PBE+D3(BJ) run on 2H-SnS2 (P-3m1, no. 164), two-dimensional structure, 5 layers finished: cleavage energy Ecl = 0.3 J m⁻²
MACE-MPA-0+D3(BJ) (machine-learned potential) run on MoSSe (Imm2, no. 44), two-dimensional structure, 1 layer finished: cleavage energy Ecl = 0.5 J m⁻²